First-principles data

r2SCAN meta-GGA gives Cu3Au-type Pt3Sn a volume of the unit cell of 65.22 Å³, a number of atoms in the cell of 4 and a volume per atom of 16.31 Å³.